Formula, Space group, Case, Method, 50% thermal conductivity accumulation frequency [cm⁻¹], 90% thermal conductivity accumulation frequency [cm⁻¹]
MnPSe4, C2/m, at 600 K, r2SCAN+rVV10, 55, 123
YZnAsO, R-3m, at 600 K, r²SCAN, 53, 131
FeAl6, Cmcm, at 600 K, r²SCAN, 96, 272
CrSnO2, P63/mmc, at 300 K, r2SCAN+U, 117, 289
CrSbO4, Cmmm, at 300 K, r2SCAN+U, 115, 270
8H perovskite NaBa4Ru3O12, -, at 300 K, r²SCAN, 50, 145
ZnTeO4, C2/c, at 300 K, r²SCAN, 53, 186
ZnBe2Te3, Cc, at 300 K, r²SCAN, 39, 106
spinel Na2WO4, -, at 300 K, r²SCAN, 56, 253
Ca2MoO4, Pbca, at 600 K, r2SCAN+U, 79, 229
ZnV2O6, P-1, at 300 K, r²SCAN, 63, 262
Sr3Y2UP6, C2/m, at 600 K, r2SCAN+rVV10, 57, 110
BiFeO4, I41md, at 600 K, r2SCAN+U, 64, 179
Sr9Cu2Zn4O14, C2/m, at 600 K, r²SCAN, 52, 140
SrCaMgP2, Cmc21, at 600 K, r2SCAN+rVV10, 54, 197
Ga2GeSe, I-42d, at 600 K, r²SCAN, 47, 111
AlB2-type CrB2, -, at 300 K, r²SCAN, 135, 281
MgSeO4, Pnma, at 300 K, r²SCAN, 69, 233
pyrochlore Yb2Ru2O7, -, at 300 K, r²SCAN, 49, 189
Sr5As4, Cmce, at 300 K, r2SCAN+rVV10, 40, 120
Ba2CdS3, Pnma, at 300 K, r2SCAN+rVV10, 38, 93
MgMo2O4, Fd-3m, at 600 K, r2SCAN+U, 71, 159
Sr2Ni(BO3)2, C2/m, at 600 K, r2SCAN+U, 73, 265
Sr3Al2P4, Pnnm, at 300 K, r2SCAN+rVV10, 52, 185
SrCaGe, Pnma, at 300 K, r²SCAN, 47, 109
Cu2GaAlTe4, I-4, at 600 K, r2SCAN+rVV10, 31, 73
Al2O3, C2/m, at 600 K, r²SCAN, 109, 478
SrCa2S3, P-3m1, at 600 K, r²SCAN, 86, 175
LaNiO2(O2), P-1, at 300 K, r2SCAN+U, 70, 205
BaSrMgBi2, Cmc21, at 600 K, r2SCAN+rVV10, 31, 75
BaSnSi3O9, P-6c2, at 600 K, r²SCAN, 53, 309
Cu2CdGeS4, I-42m, at 300 K, r²SCAN, 37, 66